{"compound": "orthorhombic ordered Ge0.3Si0.7", "space_group": "Imm2", "system": "-0.5% [010] uniaxial strain", "method": "HSE", "theoretical direct band gap [eV]": 0.988, "strain energy [meV atom⁻¹]": 0.271, "uniaxial normal stress (compression negative) [GPa]": -0.836}
{"compound": "tetragonal AuCuK2Cl6", "space_group": "I4/mmm", "system": "under biaxial strain of +1% in the (001) plane", "method": "TASK", "remark": "doubtful: the result may owe much to the strain of another method's geometry", "theoretical direct band gap [eV]": 0.591}
{"compound": "chalcopyrite CdSiAs2", "system": "under 1 GPa pressure", "experimental value": "CdSiAs2 (chalcopyrite, I-42d) at ambient pressure: band gap 1.55 eV (298 K, direct)", "method": "SCAN+rVV10", "theoretical direct band gap [eV]": 1.150}
{"compound": "tetragonal ordered Cs1.5K0.5Se", "space_group": "P-4m2", "system": "in the Cs3KS2 lattice", "method": "PBEsol0", "theoretical direct band gap [eV]": 3.530}